DFT results

Hg6S5Se (space group C2/m) by DFT (PBEsol) → unit cell volume (24 atoms) 496.7 Å³, volume per atom 20.70 Å³